Simulation summary

Q: What does r²SCAN+rVV10 give for Pnma CaZrO3(100) on monolayer WS2 (remark: this method missed its lab check)?
A: The cross-plane DC dielectric constant of the film is 27.8.